β-Si3N4 (P63/m), Se on N's site
functional: the study of a defect in HSE06 (with r²SCAN's lattice and size correction)
EC − ED (HSE06): 2.01 eV
HSE06 acceptor ionisation energy of the defect, measured from the top of the valence band: 3.76 eV
HSE06 ionization energy of the deepest defect level, measured from the nearer band edge: 2.01 eV

monoclinic ZrO₂ (P2₁/c, No. 14), substitutional arsenic impurity at the zirconium site
functional: the study of a defect in HSE06 (with r²SCAN's lattice and size correction)
EC − ED (HSE06): 2.92 eV
HSE06 acceptor ionisation energy of the defect, measured from the top of the valence band: 2.33 eV
HSE06 ionization energy of the deepest defect level, measured from the nearer band edge: 2.33 eV

ZnGaAlGeN4 (P21), Cu on Al's site
functional: the study of a defect in HSE06 (with r²SCAN's lattice and size correction)
EC − ED (HSE06): 3.38 eV
HSE06 acceptor ionisation energy of the defect, measured from the top of the valence band: 0.91 eV
HSE06 ionization energy of the deepest defect level, measured from the nearer band edge: 0.91 eV